DFT results

Task: estimate the DFT (r2SCAN) result for WNb2B2 [P4/mbm, #127].
Answer: Fermi-level density of states g(E_F) in the presence of SOC 0.23 per eV per atom and binding energy per atom relative to free atoms (SOC included) 7.22 eV/atom